DFT results

crystal & symmetry & system & theory & remark & result \\
\hline
film of CaF2(111) (Fm-3m) on BaO2(110) (I4/mmm), coincidence cell 3 & - & - & r2SCAN+rVV10 with HSE06 band edges & - & valence offset (film less substrate) -3.97 eV; conduction offset (film less substrate) 1.66 eV \\
Nb5VRu6 & Immm & - & r2SCAN meta-GGA & - & volume 15.3 Å³ per atom \\
LaMnRhSi2 & I-4m2 & - & r2SCAN meta-GGA & - & nearest neighbours (Mn–Si) 2.46 Å; nearest neighbours (Rh–Si) 2.46 Å; nearest neighbours (La–Si) 3.18 Å \\
SrIn4Se7 & Pmn2_1 & - & r2SCAN+rVV10 & - & volume 30.4 Å³ per atom \\
L21 Ru2NbAl & - & - & r2SCAN + SOC & The undoped crystal's own electrons and holes change the coefficient by 10 μV/K or more up to 10²⁰ per cm³ at 300 K, up to 10²⁰ at 600 K and up to 10²⁰ at 900 K, and the second set's often at heavier doping and lower temperature too. Those values hang on the overlap, and on giving electrons and holes the same relaxation time. HSE06 gives these bands a gap of 0.19 eV & undoped Seebeck coefficient (300 K) 0 μV/K; undoped Seebeck coefficient (600 K) 7 μV/K; undoped Seebeck coefficient (900 K) 16 μV/K \\
(211) TiRh surface & P4/mmm & - & r2SCAN meta-GGA & - & work function 3.91 eV \\
Sr2FeZrO6 & P4/mmm & - & r2SCAN+U & - & states at the Fermi level per eV per atom of its element (Sr 4d) 0.001; states at the Fermi level per eV per atom of its element (Fe 3d) 0.13; states at the Fermi level per eV per atom of its element (Zr 4d) 0.011; states at the Fermi level per eV per atom of its element (O 2p) 0.074 \\
Ba3CaSn2O6 & P-3m1 & - & r2SCAN meta-GGA & - & mean electron effective mass 0.63 electron masses \\
BaLuCuFeO5 & P4mm & - & PBEsol+SOC & not the ground state & net magnetic moment 0.51 μB per atom \\
TiV2Co9 & P4/mmm & - & r2SCAN + SOC & - & spin magnetisation 0.57 T \\
rutile SnO2 & - & N_O-Ga_Sn complex & HSE06 hybrid DFT & Ga_Sn–N_O(+3) has rearranged away from the named sites & net spin moment (charge +3) 1 μB \\
film of PbSe(111) (Fm-3m) on Bi2Te3(0001) (R-3m) & - & - & r2SCAN+rVV10 with HSE06 band edges & - & valence offset (film less substrate) 1.06 eV; conduction offset (film less substrate) 1.11 eV \\